Computed values

HfZrO₄ (space group Pc, #7), complex of Hf-site Ga and Zr-site Y (Ga_{Hf}–Y_{Zr}), ordered alloy structure by DFT (r2SCAN) (remark: Ga_Hf–Y_Zr(-4) can rearrange into a lower defect; some electrons of Ga_Hf–Y_Zr(-4) may be the host's own; the host may rearrange around Ga_Hf–Y_Zr(-4)) → (-2/-4) charge transition level above the VBM 4.67 eV
SrBi₂Nb₂O₉ (space group Cmc2₁, #36) by r2SCAN shifted to the HSE06 gap → index of refraction along a at a wavelength of 589 nm 2.34, refractive index for 589 nm light polarised parallel to the b-axis 2.35, refractive index for 589 nm light polarised parallel to the c-axis 2.33
C₂₈H₂₂Cl₄N₂Pt (space group P-1, #2) by r2SCAN+rVV10 → B0 11 GPa
TiIr₂ (space group C2/m, #12) by DFT (r2SCAN) → total magnetic moment per atom 0.00 μB per atom
CeCrGe₃ (space group P6₃/mmc, #194) by DFT (r2SCAN) → interband contribution to ε2 at 3 eV 20, interband contribution to ε2 at 5 eV 11
CsHg₂F₅ (space group Immm, #71) by DFT (r2SCAN) → shortest Hg–F distance 2.26 Å, shortest Cs–F distance 2.98 Å
Tl₂OsCl₄F₂ (space group C2/m, #12) by r2SCAN+rVV10 → formation energy from the elements -1.34 eV per atom
B₅P₃Sb₂ (space group R3m, #160), +3% equibiaxial strain in (0001), other strain components zero by SevenNet-0+D3(BJ) (machine-learned potential) → frequency of the lowest Γ-point optical mode (negative values denote imaginary frequencies) 63.85 cm⁻¹
Zr₂CoAu₃ (space group P4mm, #99) by mBEEF (remark: doubtful: it includes the strain energy of another functional's geometry) → formation energy from the elements -0.63 eV per atom
CaB₂F₈ (space group P-3m1, #164) by r2SCAN+rVV10 → mass density 2.792 g/cm³, average nearest-neighbor distance ⟨dNN⟩ 1.477 Å, lattice parameter a 5.610 Å, c-axis length 4.663 Å, mean bond length between the Ca site and its 6 nearest neighbours 2.257 Å
YFeIrSi₂ (space group I-4m2, #119) by DFT (r2SCAN) → shortest Fe–Si distance 2.34 Å, shortest Ir–Si distance 2.34 Å, shortest Y–Si distance 3.10 Å
Fe₄Rh (space group I4/m, #87) by DFT (r2SCAN) → μ_Fe 2.96 μ_B, μ_Rh 0.95 μ_B
Ag₅AuTe₆ (space group C2/m, #12) by r2SCAN+rVV10 → interband contribution to ε2 at 0.5 eV 105, interband contribution to ε2 at 0.75 eV 48, interband contribution to ε2 at 1 eV 22, interband contribution to ε2 at 1.25 eV 11, interband contribution to ε2 at 1.5 eV 6.2, interband contribution to ε2 at 2 eV 2.8
hexagonal Na3Bi (space group P63/mmc), electrons by HSE06+SOC → thermopower at 900 K for a doping level of 1e+18 cm⁻³ -53 μV K⁻¹, thermopower at 900 K for a doping level of 1e+19 cm⁻³ -75 μV K⁻¹, thermopower at 900 K for a doping level of 1e+20 cm⁻³ -62 μV K⁻¹
ScF₃ (space group P6/mmm, #191) by DFT (r2SCAN) → total magnetic moment per atom 0.00 μB per atom
MgCd₃O₄ (space group P-43m, #215) by DFT (r2SCAN) → vibrational frequency with the highest IR intensity 374 cm⁻¹, maximum IR mode intensity 2623 km/mol, combined IR intensity of all vibrational modes 4227 km/mol, max. polar LO freq. 554 cm⁻¹